{"formula": "TiNiAg", "sg": "I4mm", "xc": "HSE06", "cell volume [Å³]": 86.95, "number of atoms in the cell": 6, "volume per atom [Å³]": 14.49}
{"formula": "rock-salt ZnS", "sg": "Fm-3m", "xc": "WC", "cell volume [Å³]": 126.7, "number of atoms in the cell": 8}
{"formula": "YGa3N4", "sg": "Pmm2, No. 25", "xc": "PBEsol", "cell volume (8 atoms) [Å³]": 102.3}
{"formula": "ScTiNi4Al2", "sg": "P4/mmm, No. 123", "xc": "HSE06", "cell volume (Z = 1) [Å³]": 104.4, "volume per atom [Å³]": 13.05}
{"formula": "ScCuO2", "sg": "P-42_1m, No. 113", "xc": "r2SCAN", "cell volume [Å³]": 87.15, "number of formula units Z": 2}
{"formula": "AgBi2O3F", "sg": "P2_1/m, No. 11", "xc": "HSE06", "cell volume [Å³]": 237.4, "number of atoms in the cell": 14}
{"formula": "SbTaC2", "sg": "P3m1, No. 156", "xc": "PET-MAD-S 1.6 (machine-learned potential)", "cell volume (Z = 2) [Å³]": 136.3}
{"formula": "HfPt2Ni", "sg": "I4/mmm, No. 139", "xc": "SevenNet-l3i5 (machine-learned potential)", "cell volume [Å³]": 124.0, "number of formula units Z": 2}
{"formula": "UAs2", "sg": "P4/nmm", "xc": "MACE-MPA-0 (machine-learned potential)", "cell volume [Å³]": 127.2, "number of atoms in the cell": 6}
{"formula": "RbScO2", "sg": "I-42d, No. 122", "xc": "HSE06", "cell volume (16 atoms) [Å³]": 307.1, "volume per atom [Å³]": 19.20}
{"formula": "Rh3CuAl2", "sg": "P4/mmm, No. 123", "xc": "PBEsol", "cell volume (6 atoms) [Å³]": 77.59, "volume per atom [Å³]": 12.93}
{"formula": "Sb2O3 (antimony(III) oxide)", "sg": "P2_1/m, No. 11", "xc": "HSE06+D3", "cell volume [Å³]": 161.0, "number of formula units Z": 2}
{"formula": "YHg", "sg": "Pm-3m", "xc": "PBEsol", "cell volume (Z = 1) [Å³]": 49.25, "volume per atom [Å³]": 24.63}
{"formula": "Zn2Cd2Se3Te", "sg": "Pm, No. 6", "xc": "HSE06", "cell volume [Å³]": 219.8, "number of formula units Z": 1, "volume per atom [Å³]": 27.48}
{"formula": "WMoRuCu", "sg": "Pmm2, No. 25", "xc": "PBEsol", "cell volume (Z = 1) [Å³]": 55.83}
{"formula": "SnPb2Si3C4Ge2", "sg": "P1, No. 1", "xc": "r2SCAN", "cell volume [Å³]": 207.9, "number of formula units Z": 1}
{"formula": "Hf2CoNi2Si4", "sg": "Imm2, No. 44", "xc": "r2SCAN", "cell volume (Z = 2) [Å³]": 274.6}
{"formula": "NiRh5", "sg": "P-6m2, No. 187", "xc": "PET-OMat-S (machine-learned potential)", "cell volume [Å³]": 81.98, "number of formula units Z": 1, "volume per atom [Å³]": 13.66}
{"formula": "Sr3Fe2O4Cl2", "sg": "I4/mmm, No. 139", "xc": "PET-OMat-S (machine-learned potential)", "cell volume [Å³]": 377.9, "number of atoms in the cell": 22}
{"formula": "FePO4 (ferric phosphate)", "sg": "Pbca, No. 61", "xc": "r²SCAN+U", "cell volume (Z = 8) [Å³]": 762.7, "volume per atom [Å³]": 15.89}
{"formula": "PoTeSe4", "sg": "C2, No. 5", "xc": "HSE06+D3(BJ)", "cell volume [Å³]": 645.7, "number of formula units Z": 4}
{"formula": "ScSbSi2Te6", "sg": "R3, No. 146", "xc": "optB86b-vdW", "cell volume (hexagonal axes, Z = 3) [Å³]": 937.5}
{"formula": "VWCN", "sg": "Pmn2_1, No. 31", "xc": "PET-OMAD-S (machine-learned potential)", "cell volume [Å³]": 75.32, "number of atoms in the cell": 8, "volume per atom [Å³]": 9.415}
{"formula": "Rb2MoF4Br2", "sg": "I4/mmm, No. 139", "xc": "r²SCAN+rVV10", "cell volume (Z = 2) [Å³]": 407.0}